* tetragonal Ge2Nb (I4/mmm, No. 139): HSE06 hybrid DFT cell volume V 96.47 Å³, number of atoms in the cell 6, volume per atom 16.08 Å³
* YScInN3 (C2/m): r2SCAN meta-GGA cell volume V 311.3 Å³, number of formula units Z 4
* rhombohedral CdHgSe5Zn3 (R3m, No. 160): r2SCAN meta-GGA cell volume V (hexagonal axes, 30 atoms) 757.9 Å³
* CdI2-type HfSe2: r2SCAN+D3(BJ) cell volume V 75.25 Å³, number of formula units Z 1